DFT results

Formula & Symmetry & Functional & Remark & Result \\
\hline
RhIr2Al8 & Immm & r²SCAN & - & unit cell volume 327.6 Å³; number of formula units Z 2 \\
Ga$_4$MoTi$_3$ & Pmn2$_1$ & r²SCAN & - & unit cell volume 245.6 Å³; number of atoms in the cell 16 \\
InTi$_2$BaO$_6$ & Cm & GGA-PBEsol & - & cell volume V (20 atoms) 308.9 Å³ \\
SnZnCs$_2$ & Cmcm & r²SCAN & - & conventional cell volume (16 atoms) 706.1 Å³; volume per atom 44.13 Å³ \\
paramelaconite (Cu$_4$O$_3$) & - & vdW-DF-cx & - & unit cell volume 332.9 Å³; number of atoms in the cell 28; volume per atom 11.89 Å³ \\
CoCaO$_3$ & Pnma & r²SCAN & - & cell volume V (20 atoms) 200.2 Å³ \\
SnRbCl$_3$ & Pnma & r2SCAN+rVV10 & - & unit cell volume 579.6 Å³; number of formula units Z 4 \\
Cr$_3$LaBa$_2$O$_8$ & P4/mmm & PBE+U & - & unit cell volume (Z = 1) 192.1 Å³ \\
CoPtAl2 & P21 & GGA-PBEsol & - & conventional cell volume (Z = 2) 105.7 Å³ \\
Sr5La5CuNi4O20 & P1 & r²SCAN & - & unit cell volume 453.6 Å³; number of formula units Z 1 \\
Sn$_3$Pb$_3$S$_3$TeSe$_2$ & Cm & r2SCAN+rVV10 & - & unit-cell volume 660.7 Å³; number of atoms in the cell 24; volume per atom 27.53 Å³ \\
Ni$_5$Pa & P6/mmm & r²SCAN & - & cell volume V 78.42 Å³; number of atoms in the cell 6 \\
ordered Ba$_{0.5}$Sr$_{0.5}$Hf$_{0.5}$Ti$_{0.5}$O$_3$ & Pmm2 & SevenNet-l3i5 (machine-learned potential) & - & conventional cell volume (10 atoms) 137.6 Å³ \\
Ag$_3$MgSr$_2$ & Fmmm & r²SCAN & - & conventional cell volume (48 atoms) 1344 Å³ \\
Ba10Zr4TiS20 & I4/m & vdW-DF3-opt2 & - & unit-cell volume 1883 Å³; number of formula units Z 2; volume per atom 26.90 Å³ \\
Eu2HgBi & Fm-3m & GGA-PBE & - & unit-cell volume 499.5 Å³; number of formula units Z 4 \\
TiNiSiO$_5$ & P2$_1$/m & r2SCAN+U & - & cell volume V 188.6 Å³; number of atoms in the cell 16 \\
ordered Sr$_{0.5}$Ca$_{0.5}$MgSi & P4/nmm & r²SCAN & - & unit cell volume 294.0 Å³; number of atoms in the cell 12 \\
Mo$_6$Ta & R-3m & r²SCAN & - & unit cell volume (hexagonal axes) 335.4 Å³; number of formula units Z 3 \\
Rh$_4$CoHf$_5$ & P4/mmm & r²SCAN & - & conventional cell volume (Z = 1) 169.9 Å³ \\
Ga$_2$In$_2$BAs$_5$ & R3m & r²SCAN & - & cell volume V (hexagonal axes, Z = 3) 697.7 Å³ \\
Zn$_3$Cu$_2$ & P-3m1 & AM05 & - & unit cell volume 70.22 Å³; number of formula units Z 1 \\
cubic GaAs & - & LAK & - & conventional cell volume (8 atoms) 191.1 Å³ \\
CrCdTe$_2$ & Cm & GGA-PBEsol & not the ground state & unit cell volume 249.5 Å³; number of formula units Z 2; volume per atom 31.19 Å³ \\
GaS & P6$_3$/mmc & LDA & - & volume of the unit cell (4 atoms) 68.73 Å³ \\
Sb & Fm-3m & PBEsol+SOC & - & cell volume (4 atoms) 105.2 Å³; volume per atom 26.30 Å³ \\
SnGe$_3$ & Fmm2 & GGA-PBEsol & - & unit cell volume 434.4 Å³; number of formula units Z 4 \\
CoFeSr$_2$O$_6$ & Fm-3m & GGA-PBEsol & - & cell volume V (Z = 4) 432.3 Å³ \\
RuMn$_4$Ta & F-43m & MS0 & - & unit cell volume (Z = 4) 286.7 Å³ \\
Cd$_5$S$_4$Se & I4/m & PET-OMat-S (machine-learned potential) & - & volume of the unit cell 428.7 Å³; number of formula units Z 2; volume per atom 21.43 Å³ \\
BiAg$_5$F$_8$ & I-4m2 & r²SCAN & - & unit-cell volume (28 atoms) 415.0 Å³ \\
stannite-type ZnCu$_2$GeTe$_4$ & - & r²SCAN & - & unit-cell volume (16 atoms) 435.1 Å³ \\